{"formula": "ScInS3", "sg": "Cmc2_1", "case": "valence-band holes", "xc": "r2SCAN + SOC", "peak τ-scaled power factor σS²/τ at room temperature [×10¹⁰ W/(m K² s)]": 4.6, "peak τ-scaled power factor σS²/τ at 600 K [×10¹⁰ W/(m K² s)]": 12, "peak τ-scaled power factor σS²/τ at 900 K [×10¹⁰ W/(m K² s)]": 21}
{"formula": "Ca2YRh4Sb3", "sg": "P-4m2", "case": "121Sb Mössbauer spectrum", "xc": "DFT (r2SCAN)", "mean IS (vs. InSb) [mm/s]": 2.13}